With PET-OMat, harmonic, on a structure that the potential relaxed and DFT didn't, we obtain for monoclinic LaBiRuO$_{5}$ (P2$_{1}$/c) a MLIP ratio of the top to the bottom of the first phonon gap (1 if gapless) of 1.03, a zero-point energy from a machine-learned potential of 51.9 meV/atom and a S$_{vib}$ (298 K, MLIP) of 198.4 J/(mol K).
Calculations on Ga2RuOS2 (Pc) with PET-MAD, harmonic, on a structure that the potential relaxed and DFT didn't yield a MLIP ratio of the top to the bottom of the first phonon gap (1 if gapless) of 1.14, a zero-point energy from a machine-learned potential of 47.2 meV/atom and a S$_{vib}$ (298 K, MLIP) of 159.6 J/(mol K).
Calculations on orthorhombic LaGaN$_{2}$ (Pna2$_{1}$) with a learned potential, harmonic, on a structure that the potential relaxed and DFT didn't yield a MLIP ratio of the top to the bottom of the first phonon gap (1 if gapless) of 1.09, a zero-point energy from a machine-learned potential of 59.6 meV/atom and a S$_{vib}$ (298 K, MLIP) of 92.8 J/(mol K).
Calculations on hexagonal NiSn$_{2}$Te$_{3}$ (P6$_{3}$/mmc) with PET-MAD, harmonic, on a structure that the potential relaxed and DFT didn't yield a MLIP ratio of the top to the bottom of the first phonon gap (1 if gapless) of 1.09, a zero-point energy from a machine-learned potential of 21.4 meV/atom and a S$_{vib}$ (298 K, MLIP) of 265.2 J/(mol K).
With a learned potential, harmonic, on a structure that the potential relaxed and DFT didn't, we obtain for cubic Ag$_{3}$ZnIn (P2$_{1}$3) a MLIP ratio of the top to the bottom of the first phonon gap (1 if gapless) of 1, a zero-point energy from a machine-learned potential of 20.0 meV/atom and a S$_{vib}$ (298 K, MLIP) of 221.0 J/(mol K).
Calculations on monoclinic Pr$_{2}$C$_{2}$Te (C2/c) with a learned potential, harmonic, on a structure that the potential relaxed and DFT didn't yield a MLIP ratio of the top to the bottom of the first phonon gap (1 if gapless) of 1.79, a zero-point energy from a machine-learned potential of 52.6 meV/atom and a S$_{vib}$ (298 K, MLIP) of 155.5 J/(mol K).